K4CdAsP (No. 160) was studied in PET-OMAD-S (machine-learned potential), where its cell volume V (hexagonal axes) equals 760.3 Å³ and its number of atoms in the cell equals 21.

CsK2Au3Sb2 (No. 166) was studied in r²SCAN+rVV10, where its cell volume V (hexagonal axes, 24 atoms) equals 746.2 Å³.

ScAl3N4 (No. 8) was studied in PBE, where its cell volume V equals 185.5 Å³ and its number of formula units Z equals 2.

LiMn2SbO6 (No. 146) was studied in r2SCAN, where its cell volume V (hexagonal axes) equals 320.1 Å³ and its number of atoms in the cell equals 30.